| Formula | Symmetry | Theory | Result |
|---|---|---|---|
| Ta₂NiTeSe₄ | Cmcm | r²SCAN+rVV10 | average Bader volume per Ni atom 12.8 Å3; average Bader volume per Ta atom 13.4 Å3; average Bader volume per Te atom 31.1 Å3; average Bader volume per Se atom 28.5 Å3 |
| LaAu₂ | P6/mmm | r²SCAN | average Bader volume per La atom 21.7 Å3; average Bader volume per Au atom 25.6 Å3 |
| Cs3Pb2Br9 | P-3m1 | r²SCAN+rVV10 | average Bader volume per Cs atom 39.9 Å3; average Bader volume per Pb atom 20.9 Å3; average Bader volume per Br atom 39.1 Å3 |
| La₃MgP₂N₆ | P3̄m1 | r²SCAN | average Bader volume per La atom 19.4 Å3; average Bader volume per Mg atom 4.5 Å3; average Bader volume per P atom 11.8 Å3; average Bader volume per N atom 14.5 Å3 |